At the r2SCAN+U level, NdCu3Fe4O12 [Im-3] (temperature: 900) shows a four-phonon scattering fraction for heat-carrying modes at 900 K from the Boltzmann transport equation with r2SCAN+U of 13.0 %.